At the DFT-PBEsol level, Al2SrB2S7 (R32) shows a conventional cell volume (hexagonal axes) of 946.5 Å³ and a number of formula units Z of 3.
At the DFT-HSE06 level, MgCa2Se3 (Immm) shows a conventional cell volume of 291.8 Å³ and a number of atoms in the cell of 12.